First-principles data

- KCdSb (space group P4/nmm): r²SCAN + SOC (remark: The undoped crystal's own electrons and holes change the coefficient by 10 μV/K or more up to 10²⁰ per cm³ at 300 K, up to 10²⁰ at 600 K and up to 10²⁰ at 900 K, and the second set's often at heavier doping and lower temperature too. Those values, of which some even have their sign reversed, hang on the gap, and on giving electrons and holes the same relaxation time. r2SCAN usually makes a gap too narrow. HSE06 gives these bands a gap of 0.14 eV) intrinsic Seebeck coefficient at 300 K -38 uV/K, intrinsic Seebeck coefficient at 600 K -38 uV/K, intrinsic Seebeck coefficient at 900 K -32 uV/K
- c-boron nitride, Be-on-B substitution (Be_B), under the most favorable growth conditions for the defect: r²SCAN with HSE06 band edges (remark: further charges may be stable) formation energy with the Fermi level at midgap 0.26 eV
- rhombohedral Ba3NiO4 (space group R-3): r²SCAN+U average linear thermal expansivity at T = 300 K 16.7 ppm/°C, mean linear CTE at 300 K (full QHA) 18.6 ppm/°C, thermodynamic Gruneisen parameter (300 K) 1.87, thermal pressure coefficient at 300 K 3.7 MPa/K, relative volume increase due to zero-point motion 0.63 % of volume, volume V at T = 300 K 18.86 Å3/atom
- cubic BaNiAl (space group P213): r2SCAN shear modulus of elasticity 11.1 GPa, Young modulus 30.8 GPa, Poisson's ratio 0.39, density ρ 4.86 g/cm3, bulk modulus 46.0 GPa, universal anisotropy index A^U 0.00
- Ba5Bi2OS (space group P4/mmm): r²SCAN+rVV10 bulk modulus B 37 GPa
- Ag7Ni2 (space group I4/mmm): EAM (force field) elastic constant C44 51.53 GPa, ν_VRH 0.355, polycrystalline longitudinal sound velocity 3.952 km/s, polycrystalline shear wave velocity 1.873 km/s, θD^el 248.9 K
- trigonal Ba3(SH)4S (space group P-3m1): r²SCAN+rVV10 shifted to the HSE06 gap ordinary-ray index of refraction at a wavelength of 589 nm 1.94, index of refraction for c-polarized light (589 nm) 1.89
- CsP7 (space group Pbcm), at 600 K: r²SCAN+rVV10 κL,a 0.32 W/(m·K), LTC along the b-axis 0.31 W/(m·K), lattice thermal conductivity κl in the c direction 1.1 W/(m·K)